Simulation summary

According to r²SCAN, Ni2Cu5Ga (space group Pbam, no. 55) has an electrons per atom (filled shells, Ga 4p) of 2.7 and a band centre from the Fermi level (filled shells, Ga 4p) of -4.43 eV. According to r²SCAN, Rh3Al (space group P63/mmc, no. 194) has a field gradient Vzz (Rh) of 1.46 ×10²¹ V/m², a field gradient's asymmetry (Rh) of 0.03 and a field gradient Vzz (Al) of 0.00 ×10²¹ V/m². At the r²SCAN+rVV10 level, Ca4Se3Cl2 (space group C2/m, no. 12) shows an electron density of states mass of 0.88 m_e, an effective density of conduction states at 300 K of 2.1e+19 per cm³, a distance to the next conduction band of 0.84 eV, a hole mass of 1.1 m_e, a hole density of states mass of 1.8 m_e and an effective density of valence states at 300 K of 6.2e+19 per cm³. According to r²SCAN, MgPd6Zn5 (space group Cmmm, no. 65) has a unscreened plasma energy of free electrons of 6.95 eV, a least unscreened plasma energy over polarisations of 5.94 eV, a plasmonic quality −ε1/ε2 at 633 nm of 0.66, a sunlight absorbed by an opaque piece of 32 %, a daylight through a 10 nm film of 38 % and a width of hyperbolic range of 0.00 eV. According to r²SCAN, NaTbSi2O6 (space group P21/c, no. 14) has a nearest neighbours (Si–O) of 1.59 Å, a nearest neighbours (Tb–O) of 2.23 Å and a nearest neighbours (Na–O) of 2.31 Å. According to r²SCAN, La2Ag3Sn6 (space group Cmcm) has a plasma frequency of 2.59 eV, a rms Fermi velocity of 4.24 ×10⁵ m/s, a resistivity times mean free path of 34.0 ×10⁻¹⁶ Ω m², a lowest plasma frequency of 2.36 eV, a highest plasma frequency of 2.81 eV and a resistivity times mean free path along best axis of 29.4 ×10⁻¹⁶ Ω m². According to r²SCAN+rVV10, SrYCuTeS2 (space group Cmcm, no. 63) has an electron effective mass of 0.72 m_e. According to r²SCAN+rVV10 shifted to the HSE06 gap, SrGeAs2 (space group I-42d) has a calculated onset above band gap of 0.75 eV, an onset of direct absorption at 10 per μm of 2.16 eV, a direct absorption at 589 nm of 6.9 per μm and an efficiency of an ideal solar cell 0.5 μm thick by direct absorption of 13.1 %. At the r²SCAN level, Ir2Si3 (space group P63/mmc, no. 194) shows a wavelength (dip in reflectance) of 580 nm and a reflectance (dip in reflectance) of 42 %. At the r²SCAN level, Mg3Rh2Ag2 (space group Cmmm, no. 65) shows a mean Bader basin volume (Mg) of 5.4 Å³, a mean Bader basin volume (Rh) of 25.6 Å³ and a mean Bader basin volume (Ag) of 23.9 Å³. At the r²SCAN level, Mg2ZnSb2 (space group Ibam, no. 72) shows a volume of 23.9 Å³/atom. According to r²SCAN, LaSc2Ir2 (space group I4/mmm, no. 139) has a unscreened plasma energy of free electrons of 3.52 eV, a least unscreened plasma energy over polarisations of 3.40 eV, a lowest plasmon of 11.30 eV, a sunlight absorbed by an opaque piece of 46 %, a daylight through a 10 nm film of 26 % and a width of hyperbolic range of 0.00 eV. At the r²SCAN level, Ti4Sn2C (space group I4/mmm, no. 139) shows a states at the Fermi level of 0.42 per eV per atom. At the r²SCAN level, Ra2ScO3F (space group I4mm, no. 107) shows an energy above hull of 0.0 meV/atom, a cohesive energy of 5.77 eV/atom, a density of 7.57 g/cm³ and a formation energy with spin-orbit coupling of -3.431 eV/atom. At the r²SCAN level, Mn2Fe (space group Cmcm, no. 63) shows a plasma frequency of 3.30 eV, a rms Fermi velocity of 2.95 ×10⁵ m/s, a resistivity times mean free path of 14.8 ×10⁻¹⁶ Ω m², a lowest plasma frequency of 2.98 eV, a highest plasma frequency of 3.53 eV and a resistivity times mean free path along best axis of 12.8 ×10⁻¹⁶ Ω m². At the r²SCAN level, GdAgTl (space group P-6m2, no. 187) shows a site moments (Gd) of 7.29 μB. At the r²SCAN level, the GaSb (110)/Cr interface shows an interface energy of 1.63 J/m². At the r²SCAN level, ThIr2Si2 (space group P4/nmm) shows a field gradient Vzz (Th) of 15.0 ×10²¹ V/m², a field gradient's asymmetry (Th) of 0.00, a quadrupole coupling size (Th) of 1126 MHz and a highest NQR line (Th) of 338 MHz. At the r²SCAN+rVV10 level, Co2Au2Se5 (space group P63/mmc, no. 194) shows a magnetic moment of 0.00 μB/atom. At the TASK level, InScB2N4 (space group I-42m) (on the lattice of InGaB2N4) shows a calculated smallest direct gap of 3.198 eV. According to r²SCAN, Sr4Au (space group I4/m, no. 87) has a mean Bader basin volume (Sr) of 39.0 Å³ and a mean Bader basin volume (Au) of 60.7 Å³. At the GGA-PBEsol level, Sr2ZnO3 (space group Immm) shows a lowest optical phonon at the zone centre (negative if imaginary) of -197.0 cm⁻¹, a mean electronic relative permittivity of 4.530 and a long-wavelength refractive index (mean over directions) of 2.128. At the HSE06, without spin-orbit coupling level, Li2B2S5 (space group Cmcm, no. 63) shows a calculated band gap in the photodiode of 3.47 eV. At the HSE06+SOC level, ordered CuGa0.5Al0.5Se2 (space group I-4, no. 82) shows a undoped Seebeck coefficient with scattering by density of states (900 K) of -964 μV/K. According to GGA-PBEsol, ordered LaAl0.25Ga0.75 (space group Cm, no. 8) has a density of states within about 0.4 eV of the Fermi level of 1.107 states/eV per atom and a highest zone-centre vibration of the computed cell of 286.8 cm⁻¹. At the r²SCAN level, Ti2BC (space group Cmcm, no. 63) shows a field gradient Vzz (B) of -0.36 ×10²¹ V/m², a field gradient's asymmetry (B) of 0.71, a quadrupole coupling size (B) of 0.355 MHz, a highest NQR line (B) of 0.192 MHz, a field gradient Vzz (C) of -1.13 ×10²¹ V/m² and a field gradient's asymmetry (C) of 0.19. At the r²SCAN level, HfRhPdCu (space group F-43m) shows an interband ε2 (3 eV) of 18 and an interband ε2 (5 eV) of 10. At the r²SCAN level, RhAl7 (space group Fm-3m, no. 225) shows a field gradient Vzz (Rh) of 0.00 ×10²¹ V/m². At the r²SCAN level, Cu3Ga2 (space group C2/m, no. 12) shows a mean Bader basin volume (Cu) of 12.3 Å³ and a mean Bader basin volume (Ga) of 13.5 Å³. At the HSE level, cubic langbeinite Rb2Cd2(SO4)3 shows a calculated least direct gap of 6.03 eV and a calculated band gap with spin-orbit coupling of 5.99 eV. At the r²SCAN+SOC level, CaIr2Ge2 (space group I4/mmm, no. 139) (remark: The undoped crystal's own electrons and holes change the coefficient by 10 μV/K or more up to 10²¹ per cm³ at 300 K, up to 10²¹ at 600 K and up to 10²¹ at 900 K, and the second set's often at heavier doping and lower temperature too. Those values, of which some even have their sign reversed, hang on the overlap, and on giving electrons and holes the same relaxation time) shows a undoped conductivity over relaxation time (a, 300 K) of 290 ×10¹⁸ per Ω m s, a undoped conductivity over relaxation time (a, 600 K) of 290 ×10¹⁸ per Ω m s, a undoped conductivity over relaxation time (a, 900 K) of 290 ×10¹⁸ per Ω m s, a undoped conductivity over relaxation time (c, 300 K) of 500 ×10¹⁸ per Ω m s, a undoped conductivity over relaxation time (c, 600 K) of 500 ×10¹⁸ per Ω m s and a undoped conductivity over relaxation time (c, 900 K) of 500 ×10¹⁸ per Ω m s. According to HSE06+D3, C20H10N2 (space group P-1) (at 4 GPa) (remark: doubtful: the cell isn't fully relaxed) has a calculated smallest direct gap of 1.258 eV.